Calculated properties

Task: estimate the DFT-LDA result for lithium zirconium nitride (Li2ZrN2) (space group P-3m1, trigonal).
Answer: total spin moment per formula unit 0.00 μB